## tetragonal Cl1 Fe1 O3 Sr2 [I4mm, tetragonal]
r2SCAN+U results
total magnetic moment: 0.00 μB/formula unit

## tetragonal C2 Ta1 Ti1 [I41/amd, tetragonal]
DFT (r2SCAN) results
total spin moment: 0.00 μB per formula unit

## orthorhombic Ga2 Mn1 O8 Sb1 [Cmmm, orthorhombic]
optB86b-vdW+U results
net magnetic moment per f.u.: 2.15 Bohr magnetons

## tetragonal As16 In8 Mg4 Re1 Sn3 [I-4m2, tetragonal]
r2SCAN+rVV10 results
magnetic moment: 0.00 μB per formula unit

## cubic iron mononitride (FeN) [F-43m, cubic]
DFT (r2SCAN) results
magnetic moment: 0.00 μB per formula unit

## La2V2O3S2 [I4/mmm]
DFT (r2SCAN) results
total spin moment per formula unit: 0.00 μB

## trigonal Cl6 Cu1 Ni1 Tl2 [P-3m1, trigonal]
r2SCAN+rVV10 results
remark: another spin order may be lower
net magnetic moment per f.u.: 3.0 Bohr magnetons

## tetragonal As1 Ba1 Li1 [P4/nmm, tetragonal]
rev-vdW-DF2 results
total magnetic moment: 0.00 μB/formula unit

## monoclinic Ca3 Ir1 O6 [P21/c, monoclinic]
hybrid DFT (HSE06) results
magnetic moment per formula unit: 0.00 μB

## triclinic Bi1 Ca1 O6 Sr1 Y1 [P-1, triclinic]
DFT (r2SCAN) results
total spin moment: 0.00 μB/formula unit

## monoclinic Au2 Cs3 N12 Rb3 [C2/m, monoclinic]
r2SCAN+rVV10 results
magnetic moment: 0.00 μB per formula unit

## rhombohedral cuprous chromite (CuCrO2) [R-3m, rhombohedral]
r2SCAN+U results
remark: in its own antiferromagnetic order
total spin moment: 0.00 μB/formula unit

## rhombohedral rubidium lead trichloride (RbPbCl3) [R3c, rhombohedral]
r2SCAN+rVV10 results
total magnetic moment: 0.00 μB per formula unit

## Hf3Zn3N [Fd-3m]
r2SCAN+rVV10 results
net moment: 0.00 μB/formula unit

## NaAgMn2Br6 [R3]
r2SCAN+U+rVV10 results
magnetic moment: 0.00 μB/formula unit

## tetragonal C2 Er2 Lu1 [I41/amd, tetragonal]
DFT (r2SCAN) results
remark: 4f moments left out
magnetic moment: 0.00 μB/formula unit

## tetragonal Br2 Cl4 Sc1 Tb1 [P42nm, tetragonal]
r2SCAN+rVV10 results
remark: 4f moments left out
total magnetic moment: 0.00 μB/formula unit

## tetragonal Ga2 S2 Te1 [I41md, tetragonal]
r2SCANh results
magnetic moment: 0.00 μB per formula unit

## FeAs3 [C2/c]
DFT (r2SCAN) results
magnetic moment: 0.00 μB/formula unit

## tetragonal zirconium monohydride (ZrH) [P4/nmm, tetragonal]
DFT (r2SCAN) results
total magnetic moment: 0.00 μB per formula unit

## monoclinic Al5 Cr3 Mn4 O16 [P2, monoclinic]
r2SCAN+U results
total spin moment per formula unit: 1.00 μB

## Al2B5 [P21/m]
DFT (r2SCAN) results
net magnetic moment per f.u.: 0.00 Bohr magnetons

## orthorhombic Fe2 Pd1 Pt1 [Pmmm, orthorhombic]
DFT (PBEsol) results
remark: another spin order may be lower
net moment per formula unit: 6.54 μB

## trigonal Ac1 Co1 I1 O6 [P312, trigonal]
DFT (r2SCAN) results
magnetic moment: 0.00 μB per formula unit